lithium osmium bromide Li2OsBr6 (P-31m, #162); r2SCAN+rVV10; distance to the convex hull 3 meV per atom; E_coh 3.19 eV/atom; density 5.02 g/cm^3; formation energy per atom including spin-orbit coupling -0.896 eV/atom